First-principles data

AuAgMg4 (C2/m) / r2SCAN / ε_1 at 633 nm -21 / imaginary relative permittivity (2nk) at 633 nm 23
InAgSr3 (Cmcm) / r2SCAN / ε_1 at 633 nm -6.6 / imaginary relative permittivity (2nk) at 633 nm 7.1
Cu9Mg2Sr (P63/mmc) / r2SCAN / ε_1 at 633 nm -14 / imaginary relative permittivity (2nk) at 633 nm 10
ZnAu3Sc2 (P-3m1) / r2SCAN / ε_1 at 633 nm -6.3 / imaginary relative permittivity (2nk) at 633 nm 8.9
GaRh2CaSi (I4mm) / r2SCAN / ε_1 at 633 nm -0.39 / imaginary relative permittivity (2nk) at 633 nm 18
Nb2Ta2C3 (C2/m) / r2SCAN / ε_1 at 633 nm 1.9 / imaginary relative permittivity (2nk) at 633 nm 22
Ca3Au2 (P4/mbm) / r2SCAN / ε_1 at 633 nm -11 / imaginary relative permittivity (2nk) at 633 nm 9.9
Ni3Ge2 (Pnma) / r2SCAN / ε_1 at 633 nm -5.4 / imaginary relative permittivity (2nk) at 633 nm 15